Simulation summary

compound, symmetry, functional, vibrational contribution to the free energy at 50 K [meV per atom], vibrational contribution to the free energy at 100 K [meV per atom], vibrational contribution to the free energy at 200 K [meV per atom], vibrational contribution to the free energy at 298 K [meV per atom], vibrational contribution to the free energy at 600 K [meV per atom], vibrational contribution to the free energy at 1000 K [meV per atom]
Ge3O4, "P4_2/mbc, no. 135", r2SCAN, 65, 63, 54, 37, -51, -224
Ru2Al3, "I4/mmm, no. 139", r2SCAN, 48, 47, 37, 18, -82, -271
BaPdSi, "P2_13, no. 198", r2SCAN, 28, 23, 0.0, -34, -180, -433
A15 Nb3Rh, -, r2SCAN, 30, 27, 9, -20, -151, -385
rock salt lithium fluoride, -, r2SCAN, 62, 62, 56, 42, -38, -200
K2Zr(IO3)6, "R-3, no. 148", r2SCAN, 61, 58, 44, 22, -82, -275
Ba4PbCl10, R-3m, r2SCAN+rVV10, 22, 15, -11, -48, -207, -478
CsAg(NO3)2, C2/m, r2SCAN, 87, 82, 64, 38, -73, -270
L21 Co2MnAl, -, r2SCAN, 47, 46, 36, 17, -82, -271
copper molybdate-III, -, r2SCAN, 71, 70, 61, 45, -38, -203
ThNI, P4/nmm, r2SCAN+rVV10, 41, 36, 15, -16, -149, -384
BaGe2O5, Cmce, r2SCAN, 70, 68, 60, 44, -40, -207